r2SCAN+rVV10 run on BiCa4Sr12As3Te10 (space group R3m) finished: volume of the conventional unit cell (hexagonal axes, Z = 3) = 3190 Å³, volume per atom = 35.44 Å³
SevenNet-l3i5 (machine-learned potential) run on RuPd2PtGe2 (space group P-4m2) finished: volume of the conventional unit cell = 95.67 Å³, number of formula units Z = 1
r²SCAN run on Rh6Nb2B (space group Fm-3m) finished: volume of the conventional unit cell = 495.4 Å³, number of atoms in the cell = 36
r2SCAN+rVV10 run on Hf4CN (space group I4_1md) finished: volume of the conventional unit cell (24 atoms) = 376.8 Å³, volume per atom = 15.70 Å³